DFT results

formula & space group & method & average interband dielectric loss factor ε″ over the 800–2500 nm band \\
\hline
CaLaY$_2$Te$_4$ & P2/m, no. 10 & r²SCAN+rVV10 & 7.3 \\